First-principles data

formula; symmetry; functional; remark; magnetic moment per formula unit [μB]
FeCaOTe; P21/m; BLYP+U; -; 0.00
In7Te8I5; P1; r2SCAN+rVV10; -; 0.00
Ni4Nb5P4; I4/m; DFT (PBE); -; 0.00
α-Li2IrO3; C2/m; rev-vdW-DF2; -; 0.98
La3N2Cl3; Cmcm; r2SCAN+rVV10; -; 0.00
Sn2Zn2Ba; P4/nmm; DFT (PBE); -; 0.00
Tl2ZnS4; I-4; r2SCAN+rVV10; -; 0.00
SrRuO3; I4/mcm; PW91; -; 1.75
IrMnCaO4; P2/m; vdW-DF-cx; another spin order may be lower; 4.00
Zr2IBr3; P3m1; r2SCAN+rVV10; -; 0.00
Co15O28; P-1; r2SCAN+U; -; 0.00
In5RuLa; P4/mmm; r2SCAN meta-GGA; -; 0.00